Computed values

Rb2LiScF6 (P63mc) was studied in DFT-r2SCAN, where its net magnetic moment per formula unit equals 0.00 μB. Ta6BP2 (No. 189) was studied in DFT-r2SCAN, where its net magnetic moment per formula unit equals 0.00 μB. ZrLu2S4 (No. 65) was studied in DFT-r2SCAN, where its net magnetic moment per formula unit equals 0.00 μB. KGeNbO5 (No. 33) was studied in r2SCAN+rVV10, where its net magnetic moment per formula unit equals 0.00 μB. BeMg4Si5F30 (No. 148) was studied in DFT-r2SCAN, where its net magnetic moment per formula unit equals 0.00 μB. Ni6Rh6La4Si (No. 229) was studied in DFT-PBE (remark: another spin order may be lower), where its net magnetic moment per formula unit equals 2.4 μB. RbAc3Pt8 (R3m) was studied in DFT-r2SCAN, where its net magnetic moment per formula unit equals 0.00 μB. Within DFT-PBE, PbCaSiO5 (No. 15) is found to have a net magnetic moment per formula unit of 0.00 μB. Within r2SCANh, TiPoO4 (No. 88) is found to have a net magnetic moment per formula unit of 0.00 μB. YBrF2 (No. 11) was studied in DFT-r2SCAN, where its net magnetic moment per formula unit equals 0.00 μB. CsAgBr3 (I4/mmm) was studied in HSEsol, where its net magnetic moment per formula unit equals 0.00 μB. TaRuO4 (No. 13) was studied in PBEsol+SOC (remark: another spin order may be lower), where its net magnetic moment per formula unit equals 0.97 μB.